Computed values

Within r²SCAN+U, tetragonal La$_2$Cu$_2$O$_5$ (lanthanum copper oxide) (space group P4$_2$/m) (remark: not an altermagnet) is found to have a transport spin polarization for the optimal current direction of 0.00 %, a maximum altermagnetic splitting ΔE$_{max}$ of 0.00 eV and an average altermagnetic spin splitting of 0.000 eV.
Within r²SCAN+U, tetragonal CeMnCl$_6$ (cerium manganese chloride) (space group P4$_2$nm) (remark: not an altermagnet) is found to have a transport spin polarization for the optimal current direction of 0.00 %, a maximum altermagnetic splitting ΔE$_{max}$ of 0.00 eV and an average altermagnetic spin splitting of 0.000 eV.